Simulation summary

- EuCl2 (europium(II) chloride) in Pnma, orthorhombic: r2SCAN+rVV10 and HSE06 frequency ω of the strongest infrared-active mode 122 cm-1, intensity of the strongest IR band 119 km/mol, total infrared intensity 402 km/mol, highest polar longitudinal optical phonon frequency 246 cm-1
- K6Co2O5 in P4_2/mnm, tetragonal: r2SCAN+U and HSE06 frequency ω of the strongest infrared-active mode 590 cm-1, intensity of the strongest IR band 1488 km/mol, total infrared intensity 5085 km/mol, highest polar longitudinal optical phonon frequency 684 cm-1
- Pb3O2I2 in Pnma: r2SCAN+rVV10 and r2SCAN frequency ω of the strongest infrared-active mode 352 cm-1, intensity of the strongest IR band 1236 km/mol, total infrared intensity 4013 km/mol, highest polar longitudinal optical phonon frequency 481 cm-1
- Na2Se2O7 in P-1, triclinic: r2SCAN frequency ω of the strongest infrared-active mode 646 cm-1, intensity of the strongest IR band 625 km/mol, total infrared intensity 3556 km/mol, highest polar longitudinal optical phonon frequency 999 cm-1
- ZnP in Pbca: r2SCAN frequency ω of the strongest infrared-active mode 301 cm-1, intensity of the strongest IR band 138 km/mol, total infrared intensity 557 km/mol, highest polar longitudinal optical phonon frequency 329 cm-1
- NaBaBO3 in C2/m, monoclinic: r2SCAN frequency ω of the strongest infrared-active mode 1229 cm-1, intensity of the strongest IR band 960 km/mol, total infrared intensity 3134 km/mol, highest polar longitudinal optical phonon frequency 1312 cm-1
- SrCuO2(O2) in P-1, triclinic: r2SCAN and HSE06 frequency ω of the strongest infrared-active mode 669 cm-1, intensity of the strongest IR band 514 km/mol, total infrared intensity 1778 km/mol, highest polar longitudinal optical phonon frequency 1137 cm-1
- Mn2VO9 in P2_1, monoclinic: r2SCAN+U+rVV10 and HSE06 frequency ω of the strongest infrared-active mode 740 cm-1, intensity of the strongest IR band 3019 km/mol, total infrared intensity 12093 km/mol, highest polar longitudinal optical phonon frequency 1084 cm-1
- GaCrTeO6 in P4_2nm, tetragonal: r2SCAN+U and HSE06 frequency ω of the strongest infrared-active mode 503 cm-1, intensity of the strongest IR band 2285 km/mol, total infrared intensity 7064 km/mol, highest polar longitudinal optical phonon frequency 799 cm-1
- Ba3Sc2MoO9 in P-3m1, trigonal: r2SCAN frequency ω of the strongest infrared-active mode 218 cm-1, intensity of the strongest IR band 4072 km/mol, total infrared intensity 20510 km/mol, highest polar longitudinal optical phonon frequency 775 cm-1
- BaCaO2 in Pnma: r2SCAN frequency ω of the strongest infrared-active mode 350 cm-1, intensity of the strongest IR band 463 km/mol, total infrared intensity 2650 km/mol, highest polar longitudinal optical phonon frequency 506 cm-1
- KEuPS4 in Pnma, orthorhombic: r2SCAN+rVV10 and HSE06 frequency ω of the strongest infrared-active mode 557 cm-1, intensity of the strongest IR band 501 km/mol, total infrared intensity 1787 km/mol, highest polar longitudinal optical phonon frequency 599 cm-1
- delafossite copper indium oxide: r2SCAN frequency ω of the strongest infrared-active mode 379 cm-1, intensity of the strongest IR band 1057 km/mol, total infrared intensity 1738 km/mol, highest polar longitudinal optical phonon frequency 715 cm-1
- delafossite copper aluminum oxide in R-3m, rhombohedral: r2SCAN frequency ω of the strongest infrared-active mode 507 cm-1, intensity of the strongest IR band 1633 km/mol, total infrared intensity 2607 km/mol, highest polar longitudinal optical phonon frequency 881 cm-1
- Ca2PdO4 in Pbam, orthorhombic: r2SCAN frequency ω of the strongest infrared-active mode 418 cm-1, intensity of the strongest IR band 977 km/mol, total infrared intensity 4560 km/mol, highest polar longitudinal optical phonon frequency 625 cm-1
- Pb2OClF in Cmme, orthorhombic: r2SCAN frequency ω of the strongest infrared-active mode 287 cm-1, intensity of the strongest IR band 658 km/mol, total infrared intensity 2363 km/mol, highest polar longitudinal optical phonon frequency 463 cm-1